In₂GaSb₂As (No. 8) | MACE-MPA-0 (machine-learned potential) | conventional cell volume 380.9 Å³ | number of atoms in the cell 12 | volume per atom 31.75 Å³
Rb₂Ag₂ThO₄ (No. 12) | r²SCAN | conventional cell volume 351.8 Å³ | number of atoms in the cell 18 | volume per atom 19.54 Å³
CuYO₂ (No. 12) | GGA-PBEsol | conventional cell volume (Z = 2) 120.5 Å³
Ba6MoWO12 (R-3) | PET-MAD-S 1.6+D3(BJ) (machine-learned potential) | conventional cell volume (hexagonal axes) 1091 Å³ | number of formula units Z 3
WAg3 (Pmmm) | r²SCAN | conventional cell volume (Z = 1) 67.07 Å³ | volume per atom 16.77 Å³
cinnabar HgTe | r²SCAN | conventional cell volume (6 atoms) 196.7 Å³ | volume per atom 32.79 Å³
ordered Ge₀.₅Si₀.₅O₂ (No. 13) | PET-OMAD-S (machine-learned potential) | conventional cell volume 101.4 Å³ | number of atoms in the cell 12
Zr4Pd2O (Fd-3m) | r²SCAN+rVV10 | conventional cell volume 1935 Å³ | number of atoms in the cell 112
Ti₂W₈Mn₅ (No. 136) | r²SCAN | conventional cell volume 443.1 Å³ | number of formula units Z 2
Ge₉Si (No. 160) | GGA-PBEsol | conventional cell volume (hexagonal axes) 673.8 Å³ | number of formula units Z 3 | volume per atom 22.46 Å³
ScZrCu₂ (No. 99) | MS-B86bl | conventional cell volume (4 atoms) 69.31 Å³
Ge | MACE-MPA-0 (machine-learned potential) | conventional cell volume (8 atoms) 187.1 Å³
L12 MnPt₃ | r²SCAN | conventional cell volume 59.74 Å³ | number of atoms in the cell 4 | volume per atom 14.93 Å³
LaPdSb (No. 216) | DFT-LDA | conventional cell volume (Z = 4) 300.0 Å³ | volume per atom 25.00 Å³
SrIn₂SnO₆ (No. 146) | r²SCAN | conventional cell volume (hexagonal axes) 407.4 Å³ | number of formula units Z 3 | volume per atom 13.58 Å³
CsRb₅Cl₂Br₄ (No. 12) | vdW-DF2 | conventional cell volume 1008 Å³ | number of formula units Z 2
ordered FeSi₀.₂₅Ge₀.₇₅ (No. 229) | TPSS | conventional cell volume 182.7 Å³ | number of atoms in the cell 16 | volume per atom 11.42 Å³
GaAl4P5 (I-4) | GGA-PBEsol | conventional cell volume 408.0 Å³ | number of formula units Z 2
Pb₃CdS₄ (No. 44) | r²SCAN+rVV10 | conventional cell volume 397.5 Å³ | number of atoms in the cell 16
Ta₈N₅ (No. 65) | PET-OMat-S (machine-learned potential) | conventional cell volume (26 atoms) 330.5 Å³ | volume per atom 12.71 Å³
Li3AuCl4 (P-1) | r²SCAN | conventional cell volume (16 atoms) 313.4 Å³
WMo2Te6 (P-6m2) | vdW-DF3-opt1 | conventional cell volume 235.7 Å³ | number of formula units Z 1 | volume per atom 26.19 Å³
MgZrPdIn (No. 216) | GGA-PBEsol | conventional cell volume 302.3 Å³ | number of atoms in the cell 16
D019 Ni₃Sn | SCAN+rVV10 | conventional cell volume 98.71 Å³ | number of formula units Z 2